DFT results

- SrCa2Y6O12 (P-6): r²SCAN unit cell volume (Z = 1) 298.6 Å³, volume per atom 14.22 Å³
- trigonal RuMoSi4C6 (No. 156): PET-OMat-S (machine-learned potential) volume of the unit cell 133.0 Å³, number of formula units Z 1
- tetragonal TaPt2 (No. 139): LDA unit cell volume (Z = 2) 93.77 Å³
- orthorhombic In5As2Sb3 (No. 44): PET-OMat-S (machine-learned potential) unit cell volume 673.1 Å³, number of formula units Z 2
- tetragonal Pd2AgGe (No. 123): MACE-MPA-0 (machine-learned potential) volume of the unit cell 63.75 Å³, number of formula units Z 1
- Pd9Te4 (P21/c): r²SCAN cell volume 947.4 Å³, number of atoms in the cell 52, volume per atom 18.22 Å³
- tetragonal La2MgIr3Sn4 (No. 115): r²SCAN conventional cell volume (Z = 1) 227.5 Å³, volume per atom 22.75 Å³
- orthorhombic Nb4Ni3Rh (No. 47): r²SCAN+rVV10 volume of the conventional unit cell 114.5 Å³, number of atoms in the cell 8
- orthorhombic NaTaWO6 (No. 46): r²SCAN unit cell volume 556.9 Å³, number of atoms in the cell 36
- MoSi3C4 (P3m1): r²SCAN unit-cell volume 175.0 Å³, number of formula units Z 2
- cubic TiNbMoRu (No. 216): PBEsol cell volume V (Z = 4) 243.7 Å³, volume per atom 15.23 Å³
- CdZn3Te4 (P3m1): PBE conventional cell volume 249.2 Å³, number of formula units Z 1
- monoclinic CsVTe2 (No. 15): r²SCAN volume of the conventional unit cell (Z = 4) 663.9 Å³, volume per atom 41.49 Å³
- Pt4AuCuSn2 (Amm2): LDA cell volume V (16 atoms) 255.4 Å³, volume per atom 15.96 Å³
- monoclinic CeTiGe2 (No. 11): r²SCAN cell volume 168.5 Å³, number of formula units Z 2
- T′-Nd2CuO4 (No. 139): MACE-MPA-0 (machine-learned potential) unit cell volume 195.3 Å³, number of formula units Z 2
- triclinic Li2V5O13 (No. 1): r²SCAN+U volume of the unit cell 273.2 Å³, number of formula units Z 1
- Hf3TaRh4 (Cm): PET-OMat-S (machine-learned potential) unit cell volume (16 atoms) 278.9 Å³
- monoclinic CsScH2P2O8 (No. 14): MACE-MPA-0 (machine-learned potential) volume of the unit cell (56 atoms) 760.1 Å³
- hexagonal Ta2CAs (No. 194): r²SCAN unit cell volume 113.6 Å³, number of atoms in the cell 8, volume per atom 14.20 Å³
- Rb2TeO3 (P-3): r²SCAN unit cell volume 275.2 Å³, number of formula units Z 2
- monoclinic Mn2F5 (No. 15): PBE+U unit cell volume 524.4 Å³, number of atoms in the cell 28
- tetragonal SrAl2ZrO6 (No. 121): r²SCAN conventional cell volume (Z = 2) 202.8 Å³
- BaCuInSn2 (Imm2): r²SCAN+SOC conventional cell volume (10 atoms) 266.3 Å³
- NH4N2SO2F5 (P21/m): r²SCAN+rVV10 unit cell volume (30 atoms) 294.3 Å³
- tetragonal ZrS (No. 129): CHGNet 0.3.0 (machine-learned potential) conventional cell volume 74.16 Å³, number of formula units Z 2
- tetragonal Pb2In (No. 139): PBEsol cell volume (Z = 2) 172.5 Å³, volume per atom 28.75 Å³
- rhombohedral Sr2BiI (No. 166): SevenNet-0 (machine-learned potential) unit-cell volume (hexagonal axes) 489.6 Å³, number of formula units Z 3
- InGa3Sb4 (P3m1): PET-OMat-S (machine-learned potential) unit cell volume 253.5 Å³, number of formula units Z 1
- Sc2Ni3Zn (P63/mmc): r²SCAN+rVV10 volume of the conventional unit cell (Z = 2) 166.9 Å³
- rhombohedral AuCO3 (No. 167): PBEsol unit cell volume (hexagonal axes, Z = 6) 347.2 Å³, volume per atom 11.57 Å³
- monoclinic Y6SiGe5 (No. 5): PBEsol cell volume 524.2 Å³, number of formula units Z 2